Calculated properties

PET-OMat-S (machine-learned potential) gives WZrO5 (space group I4mm) a conventional cell volume of 282.1 Å³ and a number of formula units Z of 2.
DFT (r2SCAN) gives PtMgSi (space group Pnma) a conventional cell volume (Z = 4) of 192.0 Å³.
DFT (r2SCAN) predicts that Hf2PdO5 (space group C2) has a conventional cell volume (160 atoms) of 1890 Å³.
PET-OMat-S (machine-learned potential) gives YAu2As2 (space group P-3m1) a conventional cell volume of 110.0 Å³ and a number of formula units Z of 1.